β2-Na2UF6: theory against experiment

Lattice constant a
- calculated, DFT (PBEsol): 5.992 Å
- measured: 5.95 Å (β2)

Density
- calculated, r2SCAN+U: 5.79 g/cm³
- calculated, DFT (PBEsol): 5.784 g/cm³
- measured: 5.74 g/cm³ (β2, hexagonal, X-ray diffraction)

Lattice constant c
- calculated, DFT (PBEsol): 3.675 Å
- measured: 3.73 Å (β2)
- measured: 3.74 Å (β2)